{"formula": "Mo3NP", "sg": "Cmcm", "case": "on the lattice of Cr3NP", "xc": "PBEsol+DMFT", "electronic heat capacity coefficient [mJ/(mol K²)]": 7.205}
{"formula": "ZrNbS3Te", "sg": "P3m1", "xc": "PBEsol+DMFT", "electronic heat capacity coefficient [mJ/(mol K²)]": 9.852}
{"formula": "TiPd intermetallic", "sg": "P4/nmm, #129", "case": "at the lattice parameters of TiAg", "xc": "PBEsol+DMFT", "electronic heat capacity coefficient [mJ/(mol K²)]": 5.962}
{"formula": "calcium nickel arsenide (Ca6NiAs2)", "sg": "P-62m, #189", "xc": "PBEsol+DMFT", "electronic heat capacity coefficient [mJ/(mol K²)]": 14.445}
{"formula": "Hf3Nb intermetallic", "sg": "Cmcm, #63", "xc": "PBEsol+DMFT", "electronic heat capacity coefficient [mJ/(mol K²)]": 10.716}
{"formula": "MgPdGa intermetallic", "sg": "P-6m2, #187", "xc": "PBEsol+DMFT", "electronic heat capacity coefficient [mJ/(mol K²)]": 2.022}
{"formula": "MgTi2O4", "sg": "Cmcm", "case": "+1.5% biaxial strain in the (001) plane", "xc": "PBEsol+DMFT", "electronic heat capacity coefficient [mJ/(mol K²)]": 9.800}
{"formula": "AgRh7 intermetallic", "sg": "R-3m, #166", "xc": "PBEsol+DMFT", "electronic heat capacity coefficient [mJ/(mol K²)]": 28.608}
{"formula": "YTiAg4 intermetallic", "sg": "Cmmm, #65", "case": "at the lattice parameters of YScAg4", "xc": "PBEsol+DMFT", "electronic heat capacity coefficient [mJ/(mol K²)]": 24.336}
{"formula": "titanium iridium nickel germanide (TiIrNi2Ge2)", "sg": "P4mm, #99", "xc": "PBEsol+DMFT", "electronic heat capacity coefficient [mJ/(mol K²)]": 15.114}
{"formula": "Pt2Ni2CuRu3 intermetallic", "sg": "Fmmm, #69", "case": "(001) in-plane biaxial strain of -1%", "xc": "PBEsol+DMFT", "electronic heat capacity coefficient [mJ/(mol K²)]": 41.888}
{"formula": "Fe3GaSn2 intermetallic", "sg": "P6/mmm, #191", "xc": "PBEsol+DMFT", "electronic heat capacity coefficient [mJ/(mol K²)]": 177.06}
{"formula": "V2Co3 intermetallic", "sg": "I4/mmm, #139", "case": "P = 4 GPa", "xc": "PBEsol+DMFT", "electronic heat capacity coefficient [mJ/(mol K²)]": 34.385}
{"formula": "CoPdAgIn intermetallic", "sg": "Pmmm, #47", "case": "strained +3% in shear between [001] and [010]", "xc": "PBEsol+DMFT", "electronic heat capacity coefficient [mJ/(mol K²)]": 128.48}
{"formula": "S2Se4TaTi2", "sg": "Cm, #8", "xc": "PBEsol+DMFT", "electronic heat capacity coefficient [mJ/(mol K²)]": 11.475}
{"formula": "Co2Ni3Ag", "sg": "P4/mmm", "xc": "PBEsol+DMFT", "electronic heat capacity coefficient [mJ/(mol K²)]": 154.74}
{"formula": "VPt2 intermetallic", "sg": "Cmcm, #63", "xc": "PBEsol+DMFT", "electronic heat capacity coefficient [mJ/(mol K²)]": 8.112}
{"formula": "PdSeSnTe3", "sg": "P3m1, #156", "xc": "PBEsol+DMFT", "electronic heat capacity coefficient [mJ/(mol K²)]": 5.634}
{"formula": "CSV2", "sg": "R-3m, #166", "case": "(11-20) face, thickness t = 6.1 Å", "xc": "PBEsol+DMFT", "electronic heat capacity coefficient [mJ/(mol K²)]": 16.084}
{"formula": "Co2PdPt4 intermetallic", "sg": "I4mm, #107", "xc": "PBEsol+DMFT", "electronic heat capacity coefficient [mJ/(mol K²)]": 134.40}
{"formula": "Hg4RhNi intermetallic", "sg": "I4/mmm, #139", "xc": "PBEsol+DMFT", "electronic heat capacity coefficient [mJ/(mol K²)]": 6.612}
{"formula": "RhZn2Ga intermetallic", "sg": "P63/mmc, #194", "case": "(0001) face, thickness t = 11.9 Å", "xc": "PBEsol+DMFT", "electronic heat capacity coefficient [mJ/(mol K²)]": 5.224}
{"formula": "Ta2Nb5V5", "sg": "P2/m", "xc": "PBEsol+DMFT", "electronic heat capacity coefficient [mJ/(mol K²)]": 62.86}
{"formula": "Ru2Ir2Co", "sg": "Immm", "xc": "PBEsol+DMFT", "electronic heat capacity coefficient [mJ/(mol K²)]": 16.770}
{"formula": "MoMn2B4", "sg": "Immm", "xc": "PBEsol+DMFT", "electronic heat capacity coefficient [mJ/(mol K²)]": 60.242}
{"formula": "cubic perovskite BaNbO3", "sg": "Pm-3m", "xc": "PBEsol+DMFT", "electronic heat capacity coefficient [mJ/(mol K²)]": 4.420}
{"formula": "Ta3Mo intermetallic", "sg": "Immm, #71", "xc": "PBEsol+DMFT", "electronic heat capacity coefficient [mJ/(mol K²)]": 8.888}
{"formula": "titanium nitride (Ti5N4)", "sg": "I4/m, #87", "xc": "PBEsol+DMFT", "electronic heat capacity coefficient [mJ/(mol K²)]": 14.562}
{"formula": "titanium monoselenide (TiSe)", "sg": "P-6m2, #187", "xc": "PBEsol+DMFT", "electronic heat capacity coefficient [mJ/(mol K²)]": 0.954}
{"formula": "triiron silicide (Fe3Si)", "sg": "P63/mmc, #194", "case": "(0001) face, thickness t = 4.1 Å", "xc": "PBEsol+DMFT", "electronic heat capacity coefficient [mJ/(mol K²)]": 79.24}
{"formula": "calcium lanthanum cobalt phosphide (CaLaCo4P4)", "sg": "P4/mmm, #123", "xc": "PBEsol+DMFT", "electronic heat capacity coefficient [mJ/(mol K²)]": 52.21}
{"formula": "nickel indium antimonide (Ni6InSb)", "sg": "P-6m2, #187", "xc": "PBEsol+DMFT", "electronic heat capacity coefficient [mJ/(mol K²)]": 16.016}